Simulation summary

Task: estimate the HSE06+BSE result for LiAg2MoO3F3 in #146.
Answer: binding energy of the lowest direct exciton 1.261 eV, energy of the lowest bright exciton 2.635 eV and refractive index at 589 nm with excitons 2.085